With PBE0, we obtain for orthorhombic Sr$_2$Nb$_2$O$_7$ (strontium pyroniobate) [Cmc2$_1$] a unit-cell volume of 609.8 Å³ and a number of formula units Z of 4.
With r²SCAN+rVV10, we obtain for orthorhombic AcZrO$_2$N [Pnma] a volume of the unit cell of 291.0 Å³ and a number of atoms in the cell of 20.